Calculated properties

| crystal | space group | method | result |
|---|---|---|---|
| AgCuSb2Se4 | C2 | r2SCAN+rVV10 | bulk modulus 37 GPa |
| YAu2Zn4 | Cmmm | r2SCAN | unscreened plasma energy of free electrons 6.79 eV; least unscreened plasma energy over polarisations 5.15 eV; lowest plasmon 11.98 eV; plasmonic quality −ε1/ε2 at 633 nm 0.41; sunlight absorbed by an opaque piece 27 %; daylight through a 10 nm film 24 % |
| Sr3Ge4Si2 | C2/m, monoclinic | r2SCAN | reflectance (450 nm) 45 %; reflectance (550 nm) 38 %; reflectance (633 nm) 39 %; reflectance (650 nm) 39 % |
| Pb2SSe | C2/m, monoclinic | PBEsol | lowest optical phonon at the zone centre (negative if imaginary) 40.21 cm⁻¹ |